Computed values

In5TiZr6 [P2/m] by r2SCAN -> E_above_hull 17 meV atom⁻¹, crystal binding energy relative to isolated atoms 4.60 eV atom⁻¹, total density of states (TDOS) at EF 0.71 per eV per atom, bare electronic specific heat coefficient γ 20.0 mJ/(mol K²), mass per unit volume 7.42 g/cc
Ba4SbS2 [Cmcm] by r²SCAN+rVV10 -> E_above_hull 53 meV atom⁻¹, crystal binding energy relative to isolated atoms 4.38 eV atom⁻¹, total density of states (TDOS) at EF 0.09 per eV per atom, bare electronic specific heat coefficient γ 1.54 mJ/(mol K²), mass per unit volume 4.55 g/cc, energy of formation including the spin-orbit interaction -1.828 eV atom⁻¹
Al2Ni9Sc [P4/mmm] by r2SCAN -> E_above_hull 12 meV atom⁻¹, crystal binding energy relative to isolated atoms 4.83 eV atom⁻¹, total density of states (TDOS) at EF 0.59 per eV per atom, bare electronic specific heat coefficient γ 16.8 mJ/(mol K²), mass per unit volume 7.60 g/cc
Al3Ir2NiTiSc2 [Amm2] by r2SCAN -> E_above_hull 89 meV atom⁻¹, crystal binding energy relative to isolated atoms 5.56 eV atom⁻¹, total density of states (TDOS) at EF 0.49 per eV per atom, bare electronic specific heat coefficient γ 10.53 mJ/(mol K²), mass per unit volume 7.72 g/cc, energy of formation including the spin-orbit interaction -0.849 eV atom⁻¹
NbZrSi [I4/mmm] by r2SCAN -> E_above_hull 6 meV atom⁻¹, crystal binding energy relative to isolated atoms 6.40 eV atom⁻¹, total density of states (TDOS) at EF 0.45 per eV per atom, bare electronic specific heat coefficient γ 3.18 mJ/(mol K²), mass per unit volume 6.48 g/cc
ZnMgY2 [P4/mmm] by r2SCAN -> E_above_hull 41 meV atom⁻¹, crystal binding energy relative to isolated atoms 3.06 eV atom⁻¹, total density of states (TDOS) at EF 0.89 per eV per atom, bare electronic specific heat coefficient γ 8.44 mJ/(mol K²), mass per unit volume 4.45 g/cc
SnAu2Mg4 [R-3m] by r2SCAN -> E_above_hull 80 meV atom⁻¹, crystal binding energy relative to isolated atoms 2.81 eV atom⁻¹, total density of states (TDOS) at EF 0.32 per eV per atom, bare electronic specific heat coefficient γ 5.32 mJ/(mol K²), mass per unit volume 6.93 g/cc, energy of formation including the spin-orbit interaction -0.397 eV atom⁻¹
RhZn3 [P63/mmc] by r2SCAN -> E_above_hull 30 meV atom⁻¹, crystal binding energy relative to isolated atoms 2.82 eV atom⁻¹, total density of states (TDOS) at EF 0.36 per eV per atom, bare electronic specific heat coefficient γ 3.40 mJ/(mol K²), mass per unit volume 9.24 g/cc
NbLa6O12 [R-3] by r2SCAN -> E_above_hull 51 meV atom⁻¹, crystal binding energy relative to isolated atoms 6.86 eV atom⁻¹, total density of states (TDOS) at EF 0.52 per eV per atom, bare electronic specific heat coefficient γ 23.2 mJ/(mol K²), mass per unit volume 6.08 g/cc
U2TiSe6 [C2/m] by r²SCAN+rVV10 -> E_above_hull 94 meV atom⁻¹, crystal binding energy relative to isolated atoms 5.04 eV atom⁻¹, total density of states (TDOS) at EF 0.43 per eV per atom, bare electronic specific heat coefficient γ 9.18 mJ/(mol K²), mass per unit volume 6.59 g/cc, energy of formation including the spin-orbit interaction -1.367 eV atom⁻¹
AlAu3Ba3 [C2/m] by r2SCAN -> E_above_hull 52 meV atom⁻¹, crystal binding energy relative to isolated atoms 3.55 eV atom⁻¹, total density of states (TDOS) at EF 0.63 per eV per atom, bare electronic specific heat coefficient γ 10.36 mJ/(mol K²), mass per unit volume 7.78 g/cc, energy of formation including the spin-orbit interaction -0.707 eV atom⁻¹
CaMoRuP2 [I-4m2] by r2SCAN -> E_above_hull 113 meV atom⁻¹, crystal binding energy relative to isolated atoms 4.97 eV atom⁻¹, total density of states (TDOS) at EF 0.50 per eV per atom, bare electronic specific heat coefficient γ 5.95 mJ/(mol K²), mass per unit volume 5.92 g/cc
Ga2CuMg3Gd3 [P-62m] by r2SCAN -> E_above_hull 0.0 meV atom⁻¹, crystal binding energy relative to isolated atoms 3.40 eV atom⁻¹, total density of states (TDOS) at EF 0.40 per eV per atom, bare electronic specific heat coefficient γ 8.55 mJ/(mol K²), mass per unit volume 6.12 g/cc
full-Heusler Pd2LiGe by r2SCAN -> E_above_hull 0.0 meV atom⁻¹, crystal binding energy relative to isolated atoms 4.00 eV atom⁻¹, total density of states (TDOS) at EF 0.41 per eV per atom, bare electronic specific heat coefficient γ 3.84 mJ/(mol K²), mass per unit volume 8.88 g/cc
Co5CaSi3 [Cmcm] by r2SCAN -> E_above_hull 56 meV atom⁻¹, crystal binding energy relative to isolated atoms 4.77 eV atom⁻¹, total density of states (TDOS) at EF 0.43 per eV per atom, bare electronic specific heat coefficient γ 9.09 mJ/(mol K²), mass per unit volume 5.65 g/cc
CuCo5Ge3 [P6_3/mcm] by r2SCAN -> E_above_hull 88 meV atom⁻¹, crystal binding energy relative to isolated atoms 4.33 eV atom⁻¹, total density of states (TDOS) at EF 0.34 per eV per atom, bare electronic specific heat coefficient γ 7.20 mJ/(mol K²), mass per unit volume 9.19 g/cc